Calculated properties

[WC] Heusler ZrCu2Al (Fm-3m, no. 225): electronic density of states near the Fermi level (within about 0.2 eV) = 0.318 states/eV per atom, average Fermi velocity = 7.075 10⁵ m/s
[WC] Ag1 Li1 (I41/amd, no. 141), using the AgAl cell parameters: electronic density of states near the Fermi level (within about 0.2 eV) = 0.328 states/eV per atom, average Fermi velocity = 8.674 10⁵ m/s
[DFT-PBEsol] Hf (Fm-3m): electronic density of states near the Fermi level (within about 0.2 eV) = 1.413 states/eV per atom, average Fermi velocity = 4.837 10⁵ m/s, VRH shear modulus G = 47.97 GPa, E_VRH = 125.5 GPa, single-crystal elastic constant C11 = 147.1 GPa, single-crystal elastic constant C12 = 90.20 GPa; vs lab value: Hf (P63/mmc): shear modulus = 56 GPa (293 K); Hf (hexagonal, P63/mmc): Young's modulus = 138 GPa (298 K)
[DFT-PBEsol] Cu1 Ru3 (P-6m2, no. 187): electronic density of states near the Fermi level (within about 0.2 eV) = 0.712 states/eV per atom, average Fermi velocity = 5.192 10⁵ m/s, VRH shear modulus G = 134.7 GPa, E_VRH = 347.9 GPa, single-crystal elastic constant C11 = 518.0 GPa, single-crystal elastic constant C12 = 183.8 GPa
[WC] rutile-type RuO2, uniaxially strained by -1% along [001]: electronic density of states near the Fermi level (within about 0.2 eV) = 0.584 states/eV per atom, strain energy = 1.389 meV per atom, uniaxial stress (tension positive) = -4.005 GPa
[DFT-r2SCAN] Cd3 In3 Y2 (P-6m2, no. 187): electronic density of states near the Fermi level (within about 0.2 eV) = 0.505 states/eV per atom
[AM05] Ca1 Ir1 Si3 (I4mm, no. 107): electronic density of states near the Fermi level (within about 0.2 eV) = 0.375 states/eV per atom
[rev-vdW-DF2] Ag2 Nb1 Ta1 (P4/mmm, no. 123) (remark: doubtful): electronic density of states near the Fermi level (within about 0.2 eV) = 0.937 states/eV per atom
[DFT-PBE] Li2InGa (P63/mmc), at 2 GPa: electronic density of states near the Fermi level (within about 0.2 eV) = 0.097 states/eV per atom
[DFT-PBE] C2 Nb1 Ta1 V1 (R3m, no. 160): electronic density of states near the Fermi level (within about 0.2 eV) = 0.391 states/eV per atom
[rVV10] B11 ZrAg (P4/nmm, no. 129), uniaxially strained by +3.6% along [110]: electronic density of states near the Fermi level (within about 0.2 eV) = 0.600 states/eV per atom, average Fermi velocity = 4.393 10⁵ m/s, strain energy = 10.27 meV per atom, uniaxial stress (tension positive) = 4.438 GPa
[DFT-r2SCAN] SrCu2Ge2 (I4/mmm): electronic density of states near the Fermi level (within about 0.2 eV) = 0.307 states/eV per atom